La13Gd3O24 (P1), 155Gd Mössbauer spectrum
functional: r2SCAN
site-averaged isomer shift δ$_{IS}$ (rel. to SmPd$_{3}$ source): 0.52 mm/s